Computed values

- wurtzite-stannite HgCu2GeS4 (Pmn21), (010) plane strained biaxially by +0.75%: HSE06 longest distance from Ge to its first shell of neighbours 2.243 Å, strain normal to the (010) plane -0.638 %